First-principles data

With DFT-r2SCAN, we obtain for Zn₃BeO₄ in Pmn2₁ (temperature: 600 K) a third-order force as a percentage of the second-order force for classical thermal displacements of 27, a percentage contribution of four-phonon processes to the scattering of heat-carrying phonons of 12 and an off-diagonal contribution to lattice thermal conductivity in percent of 6.